LDA run on rhombohedral lead cyanamide (PbCN₂) (No. 166) finished: conventional cell volume (hexagonal axes, Z = 3) = 192.9 Å³, volume per atom = 16.07 Å³